| crystal | space group | functional | result |
|---|---|---|---|
| cubic Ba₂MnZrO₆ | Fm3̄m, No. 225 | r2SCAN+U shifted to the HSE06 gap | refractive index at long wavelengths 2.25; electronic permittivity 5.07; refractive index at 589 nm 2.34; Abbe number 17; onset of direct absorption at 1 per μm 3.70 eV; calculated onset above band gap 0.22 eV |
| triclinic Ba₄ZrN₄ | P1̄, No. 2 | r2SCAN shifted to the HSE06 gap | refractive index at long wavelengths 2.54; electronic permittivity 6.46; refractive index at 589 nm 2.87; birefringence at long wavelengths 0.140; birefringence at 589 nm 0.319; onset of direct absorption at 1 per μm 2.07 eV |
| RbCuCdSe2 | Cmme | r2SCAN+rVV10 shifted to the HSE06 gap | refractive index at long wavelengths 2.26; electronic permittivity 5.12; refractive index at 589 nm 2.39; birefringence at long wavelengths 0.014; birefringence at 589 nm 0.021; Abbe number 13 |
| Ba2NiZrS5 | Cmc21 | r2SCAN+rVV10 shifted to the HSE06 gap | refractive index at long wavelengths 2.55; electronic permittivity 6.51; refractive index at 589 nm 2.89; birefringence at long wavelengths 0.311; birefringence at 589 nm 0.507; onset of direct absorption at 1 per μm 1.55 eV |
| Bi3Zn2Ta3O14 | R-3m | r2SCAN shifted to the HSE06 gap + spin-orbit coupling | refractive index at long wavelengths 2.41; electronic permittivity 5.82; refractive index at 589 nm 2.54; birefringence at long wavelengths 0.084; birefringence at 589 nm 0.109; Abbe number 14 |
| monoclinic C₄H₂O₄Pb | P2₁/c, No. 14 | r2SCAN+rVV10 shifted to the HSE06 gap | refractive index at long wavelengths 1.87; electronic permittivity 3.49; refractive index at 589 nm 1.91; birefringence at long wavelengths 0.142; birefringence at 589 nm 0.162; Abbe number 27 |
| hexagonal Th₂Ta₆O₁₉ | P6₃/mcm, No. 193 | r2SCAN shifted to the HSE06 gap | refractive index at long wavelengths 2.13; electronic permittivity 4.55; refractive index at 589 nm 2.19; birefringence at long wavelengths 0.039; birefringence at 589 nm 0.043; Abbe number 30 |
| rhombohedral NaTlCl₃ | R3, No. 146 | r2SCAN+rVV10 shifted to the HSE06 gap | refractive index at long wavelengths 1.87; electronic permittivity 3.51; refractive index at 589 nm 1.97; birefringence at long wavelengths 0.003; birefringence at 589 nm 0.007; Abbe number 8.4 |